DFT results

Zr4MnRu3 (P4/mmm) by r2SCAN meta-GGA → wavelength of the reflectance dip 420 nm, minimum reflectance of the dip 47 %
HfCuAu4 (C2/m, no. 12) by r2SCAN meta-GGA → wavelength of the reflectance dip 600 nm, minimum reflectance of the dip 41 %
HfTa3V8 (P3m1, no. 156) by r2SCAN meta-GGA → wavelength of the reflectance dip 700 nm, minimum reflectance of the dip 61 %
Ti2NiAl (I4/mmm, no. 139) by r2SCAN meta-GGA → wavelength of the reflectance dip 600 nm, minimum reflectance of the dip 48 %
CaLa2Ni2 (P4/mbm, no. 127) by r2SCAN meta-GGA → wavelength of the reflectance dip 440 nm, minimum reflectance of the dip 51 %
YCBr (C2/m) by r2SCAN+rVV10 → wavelength of the reflectance dip 500 nm, minimum reflectance of the dip 16 %
V5Ru2 (C2/m, no. 12) by r2SCAN meta-GGA → wavelength of the reflectance dip 520 nm, minimum reflectance of the dip 59 %
ScCo2Sb (Fm-3m, no. 225) by r2SCAN meta-GGA → wavelength of the reflectance dip 410 nm, minimum reflectance of the dip 46 %
Sr2FeSnO6 (P4/mmm, no. 123) by r2SCAN+U → wavelength of the reflectance dip 600 nm, minimum reflectance of the dip 12 %
CaRu2GeN (Cmcm, no. 63) by r2SCAN meta-GGA → wavelength of the reflectance dip 470 nm, minimum reflectance of the dip 50 %
Fr2ScTe3 (Cmcm, no. 63) by r2SCAN+rVV10 → wavelength of the reflectance dip 570 nm, minimum reflectance of the dip 16 %
Pd3CdH (Pm-3m) by r2SCAN meta-GGA → wavelength of the reflectance dip 600 nm, minimum reflectance of the dip 51 %
Ti8Zn (I4/mmm, no. 139) by r2SCAN meta-GGA → wavelength of the reflectance dip 430 nm, minimum reflectance of the dip 49 %
Ca3MgZn4 (P4/mmm, no. 123) by r2SCAN meta-GGA → wavelength of the reflectance dip 540 nm, minimum reflectance of the dip 60 %
TiPd6Tl (P4/mmm) by r2SCAN meta-GGA → wavelength of the reflectance dip 400 nm, minimum reflectance of the dip 62 %
Y2Cu2Al (P4/mbm, no. 127) by r2SCAN meta-GGA → wavelength of the reflectance dip 560 nm, minimum reflectance of the dip 49 %
YAu2ZnAl (I-4m2, no. 119) by r2SCAN meta-GGA → wavelength of the reflectance dip 480 nm, minimum reflectance of the dip 46 %
Ca7Sn3N2 (Cmmm) by r2SCAN meta-GGA → wavelength of the reflectance dip 690 nm, minimum reflectance of the dip 34 %
Y2SbTe (R3m) by r2SCAN+rVV10 → wavelength of the reflectance dip 720 nm, minimum reflectance of the dip 26 %
ZrRuIrGa (F-43m, no. 216) by r2SCAN meta-GGA → wavelength of the reflectance dip 480 nm, minimum reflectance of the dip 42 %
TaPt3 (Pmmn) by r2SCAN meta-GGA → wavelength of the reflectance dip 630 nm, minimum reflectance of the dip 51 %
CsCl-type MgPd by r2SCAN meta-GGA → wavelength of the reflectance dip 410 nm, minimum reflectance of the dip 43 %
ScHfBi (I4/mmm) by r2SCAN meta-GGA → wavelength of the reflectance dip 530 nm, minimum reflectance of the dip 35 %
Ti4CuGaC2 (P-6m2, no. 187) by r2SCAN meta-GGA → wavelength of the reflectance dip 630 nm, minimum reflectance of the dip 43 %